Calculated properties

Task: estimate the DFT-PBEsol result for PdRhH3 (space group R3m).
Answer: total magnetic moment 0.00 μB/formula unit

Task: estimate the DFT-PBEsol result for HgMn5Se3Te3 (space group P3m1) (remark: another spin order may be lower).
Answer: total magnetic moment 24.56 μB/formula unit

Task: estimate the DFT-r2SCAN result for Mn5Fe2H13 (space group R3m).
Answer: total magnetic moment 0.00 μB/formula unit

Q: What does LDA+SOC give for CoFe (space group Pnma) (remark: another spin order may be lower)?
A: The total magnetic moment is 3.62 μB/formula unit.

Q: What does DFT-r2SCAN give for Mg9PtAu8Sn9 (space group I-4m2)?
A: The total magnetic moment is 0.00 μB/formula unit.

Q: What does DFT-r2SCAN give for Ga4WCrTi4 (space group P4/m) (remark: another spin order may be lower)?
A: The total magnetic moment is 2.80 μB/formula unit.

Task: estimate the MS1 result for Sr2MnO3 (space group Immm).
Answer: total magnetic moment 3.23 μB/formula unit

Q: What does DFT-r2SCAN give for Ti2O3F (space group P4/mmm)?
A: The total magnetic moment is 0.00 μB/formula unit.

Task: estimate the DFT-r2SCAN result for FeCaLiAs2 (space group P4/nmm).
Answer: total magnetic moment 0.00 μB/formula unit

Q: What does SCAN give for L12 Pt3Cr (space group Pm-3m)?
A: The total magnetic moment is 3.09 μB/formula unit.

Q: What does DFT (LDA) give for Y4Eu4Ba (space group I4/mmm) (remark: another spin order may be lower)?
A: The total magnetic moment is 29.53 μB/formula unit.

Q: What does PBEsol+SOC give for 2H-copper(I) chromite (remark: other calculations of this phase find no net moment)?
A: The total magnetic moment is 3.00 μB/formula unit.

Q: What does DFT-r2SCAN give for dolomite-type CaSnB2O6?
A: The total magnetic moment is 0.00 μB/formula unit.

Q: What does r2SCANh give for rhombohedral BiFeO3 (space group R3c) (remark: in its own antiferromagnetic order)?
A: The total magnetic moment is 0.00 μB/formula unit.

Task: estimate the DFT-r2SCAN result for SrCoZnGa2 (space group P4/mmm).
Answer: total magnetic moment 1.06 μB/formula unit

Task: estimate the r2SCAN+rVV10 result for Zn2BaP2 (space group Pnma).
Answer: total magnetic moment 0.00 μB/formula unit

Q: What does BEEF-vdW give for AlAg3Cu2Co2 (space group P4mm) (remark: another spin order may be lower)?
A: The total magnetic moment is 1.62 μB/formula unit.

Task: estimate the DFT-PBEsol result for Ni4Pd3Co2 (space group C2/m).
Answer: total magnetic moment 7.36 μB/formula unit

Q: What does HSE12s give for Al4CoTa2 (space group Cm) (remark: another spin order may be lower)?
A: The total magnetic moment is 1.86 μB/formula unit.

Task: estimate the r2SCAN+U result for RuZnO4 (space group P2/c).
Answer: total magnetic moment 0.00 μB/formula unit

Task: estimate the DFT-r2SCAN result for CuScSi (space group P-62m).
Answer: total magnetic moment 0.00 μB/formula unit

Q: What does r2SCAN+U give for V3BaO8 (space group P21/m)?
A: The total magnetic moment is 0.00 μB/formula unit.

Q: What does DFT-PBEsol give for NiPdFe (space group P-6m2) (remark: another spin order may be lower)?
A: The total magnetic moment is 3.81 μB/formula unit.

Q: What does DFT-HSE06 give for Bi12PbO20 (space group I23)?
A: The total magnetic moment is 0.00 μB/formula unit.

Q: What does DFT-r2SCAN give for Li2Mg4S5 (space group P-3m1)?
A: The total magnetic moment is 0.00 μB/formula unit.

Q: What does MS1 give for FeTaAs (space group P-62m) (remark: doubtful: it relaxed to a cell whose proportions differ from the given one's by over 8%; another spin order may be lower)?
A: The total magnetic moment is 1.85 μB/formula unit.

Task: estimate the DFT-r2SCAN result for Au2Pd5O8 (space group C222).
Answer: total magnetic moment 0.00 μB/formula unit

Q: What does DFT-PBE give for PtCo2Fe (space group P2/m) (remark: another spin order may be lower)?
A: The total magnetic moment is 6.43 μB/formula unit.

Task: estimate the DFT-r2SCAN result for BaInSn (space group P63/mmc).
Answer: total magnetic moment 0.00 μB/formula unit

Q: What does N12 give for NiCuPd4Co2Fe8 (space group I4/mmm) (remark: another spin order may be lower)?
A: The total magnetic moment is 25.60 μB/formula unit.

Task: estimate the optB86b-vdW result for Ni10SnMn (space group C2/m) (remark: another spin order may be lower).
Answer: total magnetic moment 7.12 μB/formula unit

Task: estimate the DFT-r2SCAN result for CaMg2P2O8 (space group P-3).
Answer: total magnetic moment 0.00 μB/formula unit